Computed values

HfTaSi2C4 in P3m1 by TPSS => density of states within about 0.2 eV of the Fermi level 0.255 states/eV per atom
BiInO3 in Pnma, CB electrons by HSE06 with spin–orbit coupling => highest power factor over relaxation time (300 K) 13 ×10¹⁰ W/(m K² s), highest power factor over relaxation time (600 K) 27 ×10¹⁰ W/(m K² s), highest power factor over relaxation time (900 K) 34 ×10¹⁰ W/(m K² s)
Mo5Al3 in I4/mcm, (001) surface, 6.6 Å film by r²SCAN => density of states within about 0.2 eV of the Fermi level 0.717 states/eV per atom
ordered CuIn1.5Al0.5 in P4/mmm by r2SCAN, from the Fermi surface => mean plasma frequency 7.92 eV
Zn3Se2S in Cc by derived from HSE06, and from the study of doping limits (r2SCAN, against HSE06's band edges) => span between the two doping limits 3.15 eV
AuAlSiO4 in I-4 by LDA => lowest optical phonon at the zone centre (negative if imaginary) 10.14 cm⁻¹
CuGeAsTe in Pca21, temperature: 300 by Boltzmann equation in PET-MAD, on a structure that the potential relaxed and DFT didn't (remark: without scattering by electrons) => mean lattice thermal conductivity at 300 K by the Boltzmann equation in a learned potential 6.28 W/(m K), lattice thermal conductivity in its best direction at 300 K by the Boltzmann equation in a learned potential 6.88 W/(m K), lattice thermal conductivity in its worst direction at 300 K by the Boltzmann equation in a learned potential 5.86 W/(m K), ratio of the best direction's lattice thermal conductivity to the worst's at 300 K by the Boltzmann equation in a learned potential 1.17, mean lattice thermal conductivity with one isotope of each element at 300 K by the Boltzmann equation in a learned potential 6.39 W/(m K), lattice thermal conductivity along a at 300 K by the Boltzmann equation in a learned potential 6.08 W/(m K)
MnZrF6·5H2O in C2 by r2SCAN+U+rVV10 and HSE06 => elastic constant (C44) 9.5 GPa, elastic constant (C55) 9.9 GPa, elastic constant (C66) 11.8 GPa, elastic constant (C15) -1.9 GPa, elastic constant (C25) 0.9 GPa, elastic constant (C35) 0.2 GPa
Mg2Ag3Au3 in Immm by r²SCAN => electrons per atom (filled shells, Ag 4d) 9.9, band centre from the Fermi level (filled shells, Ag 4d) -4.95 eV, electrons per atom (filled shells, Au 5d) 9.8, band centre from the Fermi level (filled shells, Au 5d) -4.63 eV
IrRh7 in Fm-3m by GFN1-xTB (tight binding) => volume 14 Å³ per atom
C10H4O4Pb(101) in P-1, terminated by O over O and C, from the bulk band edges by HSE06 => surface ionization energy 7.3 eV
columbite CuNb2O6 by r²SCAN => mean Bader charge (Cu) 1.31 e, mean Bader charge (Nb) 2.84 e, mean Bader charge (O) -1.17 e
Y2AuIn in Amm2 by r²SCAN => states at the Fermi level per eV per atom of its element (Y 4d) 0.82, states at the Fermi level per eV per atom of its element (Au 5d) 0.067, states at the Fermi level per eV per atom of its element (In 5s) 0.014, states at the Fermi level per eV per atom of its element (In 5p) 0.42
Co2Pt2GeSi in P4mm by r²SCAN => shear modulus 51.4 GPa, Young's modulus 142 GPa, Poisson ratio 0.39, density 12.8 g/cm³, hydrostatic bulk modulus 207 GPa, universal anisotropy index 0.42
ordered Sc0.5In0.5N in P1, neutral interstitial Cu atom (Cu(i)), 24-atom supercell, referenced to the pure elements by PBEsol (remark: doubtful: it relaxed to a cell whose proportions differ from the given one's by over 8%) => defect formation energy 2.9 eV
ScZrRuZn in F-43m by mBEEF => density of states within about 0.2 eV of the Fermi level 0.674 states/eV per atom
Hf2Ge in I4/mcm by r²SCAN => resistivity rise at 300 K 0.36 % per K, resistivity at 77 K 4.0 μΩ cm, resistivity of 8nm wire along best of three axes at 300 K 20 μΩ cm, current weighted mean free path at 300 K 9.6 nm, Drude lifetime at 300 K 14 fs, electronic thermal conductivity by Wiedemann Franz at 300 K 31 W/(m K)
Ti0.633Hf0.367S3 in P21/m, random substitutional alloy by HSE06 => calculated band gap with spin-orbit coupling 1.35 eV, calculated least direct gap 1.39 eV, calculated gap bowing 0.23 eV
Y2MnIr3 in R-3m by r²SCAN => net moment 0.5 μB per atom
BaRhBiSb in Cmcm by r2SCAN+rVV10 => mean Bader basin volume (Ba) 27.6 Å³, mean Bader basin volume (Rh) 22.1 Å³, mean Bader basin volume (Bi) 38.1 Å³, mean Bader basin volume (Sb) 24.9 Å³
SrZnO2 in P4/mmm by r²SCAN => density 5.578 g/cm³, mean distance to the nearest neighbour 2.170 Å, lattice constant a 4.030 Å, lattice constant c 3.391 Å, mean distance from the Zn site to its 4 nearest neighbours 2.015 Å
ZrSnSe4 in Cmc21 by HSE06+D3(BJ) (remark: doubtful: it includes the strain energy of another functional's geometry) => energy of formation -1.0 eV per atom
cubic TlI by r2SCAN with spin–orbit coupling (remark: The undoped crystal's own electrons and holes change the coefficient by 10 μV/K or more up to 10¹⁸ per cm³ at 900 K, and the second set's often at heavier doping and lower temperature too. Those values hang on the gap, and on giving electrons and holes the same relaxation time. r2SCAN usually makes a gap too narrow. HSE06 gives these bands a gap of 1.26 eV) => undoped Seebeck coefficient with scattering by density of states (600 K) -840 μV/K, undoped Seebeck coefficient with scattering by density of states (900 K) -551 μV/K
Na4IrO4 in I4/m, T/K = 300 by r²SCAN => median free path (heat carriers) 18 nm, median speed (heat carriers) 2.3 km/s, median lifetime (heat carriers) 7.6 ps